DFT results

Sr2Ga2Bi in Cmmm was studied in r²SCAN+SOC, where its unit-cell volume (10 atoms) equals 295.0 Å³.
Within PBE+U, Dy2MnSbO7 in Imma is found to have a unit-cell volume (Z = 4) of 550.4 Å³.